| crystal | space group | method | result |
|---|---|---|---|
| W₂SSe₃ | P3̄m1, No. 164 | r2SCAN+rVV10 | unit cell volume 242.7 Å³; number of formula units Z 2 |
| In₄PSb₃ | Cm, No. 8 | r2SCAN | unit cell volume (16 atoms) 524.5 Å³ |
| CaAlNO | Pmc21 | MACE-MPA-0 (machine-learned potential) | unit cell volume (8 atoms) 108.6 Å³; volume per atom 13.58 Å³ |
| antifluorite magnesium stannide | Fm3̄m, No. 225 | PET-OMat-S (machine-learned potential) | unit cell volume 315.2 Å³; number of atoms in the cell 12 |
| Ta₃Mo₅ | P2/m, No. 10 | r2SCAN | unit cell volume (8 atoms) 131.3 Å³ |
| IrRhAg₆ | P6̄m2, No. 187 | r2SCAN | unit cell volume (Z = 1) 131.0 Å³; volume per atom 16.38 Å³ |
| IrPb | P63/mmc | r2SCAN+SOC | unit cell volume 84.16 Å³; number of formula units Z 2; volume per atom 21.04 Å³ |
| W₄Mo | R3̄m, No. 166 | SCAN | unit cell volume (hexagonal axes) 232.5 Å³; number of formula units Z 3 |
| aluminum orthoborate | Cc, No. 9 | r2SCAN | unit cell volume (20 atoms) 228.0 Å³; volume per atom 11.40 Å³ |
| PbAl₂ZrO₆ | R32, No. 155 | PBE | unit cell volume (hexagonal axes, 30 atoms) 323.2 Å³ |
| Mg₃Ni₅PdSb₃ | Imm2, No. 44 | GAM | unit cell volume (Z = 2) 360.7 Å³ |
| SrAl | R-3m | r2SCAN | unit cell volume (hexagonal axes) 446.2 Å³; number of formula units Z 6; volume per atom 37.18 Å³ |
| Ta2NiSe7 | C2/m | r2SCAN+rVV10 | unit cell volume (Z = 4) 864.0 Å³; volume per atom 21.60 Å³ |
| BAlAsSb | Pmm2, No. 25 | LDA | unit cell volume (Z = 1) 80.12 Å³ |
| Ba₃ZnHgP₄ | Cm, No. 8 | N12 | unit cell volume (Z = 2) 462.0 Å³ |
| Zr₃Ti₂VC₆ | C2/m, No. 12 | PBE | unit cell volume (24 atoms) 273.2 Å³ |